crystal & space group & case & measured & functional & volume in PBEsol [Å³ per atom] & formation energy in PBEsol [eV per atom] \\
\hline
Zr2N2Te & I4/mmm, No. 139 & compare: structure & - & GGA-PBEsol & 16.94 & -1.453 \\
Sc4Ir7Si6 & Im-3m & compare: elements & - & GGA-PBEsol & 14.96 & -1.097 \\
YZr3Si4 & Pmma, No. 51 & compare: mixture & - & GGA-PBEsol & 18.10 & -0.972 \\
rock-salt nickel hydride & - & compare: elements & formation enthalpy -0.0228 eV/atom & GGA-PBEsol & 6.18 & -0.136 \\